r²SCAN gives Li₂Si (R3̄m, #166) a stiffness coefficient c11 of 69.6 GPa, a stiffness coefficient c12 of 19.8 GPa, a stiffness coefficient c13 of 5.8 GPa, a stiffness coefficient c33 of 103 GPa, a stiffness coefficient c44 of 22.7 GPa and a stiffness coefficient c14 of 1.9 GPa. r²SCAN predicts that RbLiMg₃O₄ (Cm, #8) (on the lattice of RbLiCd3O4) (remark: without LO-TO splitting) has a highest optical phonon frequency at Γ of 526 cm⁻¹. r²SCAN gives MgNi2Al2 (P4/mbm) an interband ε_2 at 0.5 eV of 43, an interband ε_2 at 0.75 eV of 23, an interband ε_2 at 1 eV of 34, an interband ε_2 at 1.25 eV of 30, an interband ε_2 at 1.5 eV of 20 and an interband ε_2 at 2 eV of 23. r²SCAN gives AgCdTe4 (P21/c) a volume of 30.1 Å³ per atom. r²SCAN+rVV10 predicts that Ba₃LaS₄ (P2/c, #13) has an intraband plasma frequency of 2.93 eV, an rms electron group velocity at E_F of 5.91 ×10⁵ m/s, a ρ_0 × λ of 34.8 ×10⁻¹⁶ Ω m², a minimum plasma energy ħω_p of 2.82 eV, a largest principal value of ω_p of 3.12 eV and a figure of merit ρλ along the optimal transport axis of 31.0 ×10⁻¹⁶ Ω m². HSE06+SOC predicts that p-type carriers in Al₂Si₂O₇ (C2/m, #12) has a S (600 K, doping 1e+18 cm⁻³) of 843 uV/K, a S (600 K, doping 1e+19 cm⁻³) of 645 uV/K, a S (600 K, doping 1e+20 cm⁻³) of 447 uV/K and a S (600 K, doping 1e+21 cm⁻³) of 250 uV/K. PBEsol gives Cu2BeSiS3Se (Cm) (remark: doubtful) an ε(0) of 9.8. r²SCAN predicts that MgZn₃S₄ (P3m1, #156) has a heat of formation of -1.15 eV per atom. r²SCAN+rVV10 gives the monoclinic MoTe₂(001)/trigonal BaMg₂Sb₂(101̄1) interface a d_min (film–substrate) of 2.99 Å and an interfacial dipole of 0.701 eV. r²SCAN+rVV10 predicts that GaRe₂Se₅ (P1̄, #2) has a net magnetic moment μ of 0.00 μB/atom. LDA gives dihafnium nitride (Hf₂N) (R3̄m, #166) a density of states N(E) averaged over approximately E_F ± 0.2 eV of 0.664 states/eV per atom and an average electron speed at the Fermi level of 4.132 10⁵ m/s. r²SCAN gives the (001) facet of SrMg₄Ga₂ (Cmmm, #65) (top layer SrMg₂, then Mg₂Ga₂ and, on the other side, top layer Mg₂Ga₂, then SrMg₂) a γ_avg of 0.94 J/m^2 and a mean tensile surface stress averaged over in-plane directions of 0.2 N/m.